Computed values

Formula; Symmetry; Theory; Result
La4GeSbS2; P2/m; r2SCAN+rVV10; "quadrupole coupling size (Sb) 31.3 MHz; highest NQR line (Sb) 8.57 MHz"
KMo2O5(001) surface; Pnma; r2SCAN; surface ionization energy 3.23 eV